Calculated properties

According to r²SCAN, La3Cu9Al2 in Immm has a root mean square Fermi velocity of 3.84 10⁵ m/s, a plasma frequency along the a axis of 4.21 eV, a b-axis plasma energy ħω_p of 3.11 eV and an ω_p (E ∥ c) of 2.98 eV.